Simulation summary

chalcopyrite As$_2$CdGe (No. 122) was studied in DFT (r2SCAN), where its volume of the unit cell equals 405.0 Å³ and its number of atoms in the cell equals 16. Ca2Fe2O5 (Pnma) was studied in revTPSS, where its conventional cell volume (Z = 4) equals 445.7 Å³. HfSeS (P-3m1) was studied in DFT (r2SCAN), where its unit-cell volume equals 149.7 Å³ and its number of formula units Z equals 2. tetragonal Al$_2$FeNi (No. 123) was studied in SevenNet-0 (machine-learned potential), where its cell volume equals 47.42 Å³ and its number of formula units Z equals 1. trigonal Mg$_2$P$_2$Zn (No. 156) was studied in DFT (r2SCAN), where its volume of the unit cell equals 91.09 Å³ and its number of formula units Z equals 1. Within DFT (r2SCAN), trigonal CdF$_6$MgPb (No. 163) is found to have a unit cell volume of 275.4 Å³, a number of formula units Z of 2 and a volume per atom of 15.30 Å³. weberite-type Cd$_2$O$_7$Sb$_2$ was studied in r2SCAN+rVV10, where its volume of the conventional unit cell equals 542.5 Å³ and its number of formula units Z equals 4. monoclinic In$_2$O$_2$S$_3$Sr$_2$ (No. 12) was studied in MACE-MPA-0 (machine-learned potential), where its unit-cell volume (18 atoms) equals 388.6 Å³.